Computed values

r2SCAN+U predicts that Ba2Mn2Fe7AlO16 (P2) has a net spin moment of 0.0 μB per atom.
r2SCAN+rVV10 gives Ba3SrPd (Pmn21) a net spin moment of 0.1 μB per atom.
r2SCAN+rVV10 predicts that Ag4Mn3Te8 (R-3m) has a net spin moment of 0.7 μB per atom.
PBEsol gives Ti2Co2Pd2GaAl (P-4m2) (in the Mn2Co2Pd2GaAl lattice) a net spin moment of 0.1 μB per atom.
r2SCAN predicts that Y2Fe7 (R-3m) has a net spin moment of 1.8 μB per atom.
r2SCAN predicts that BaAlRuO6 (P312) has a net spin moment of 0.0 μB per atom.
r2SCAN gives Ta2Mo4C3N3 (Pmm2) a net spin moment of 0.0 μB per atom.
rev-vdW-DF2 predicts that O (oxygen) (P42/mnm) (under 4 GPa pressure) has a net spin moment of 1.0 μB per atom.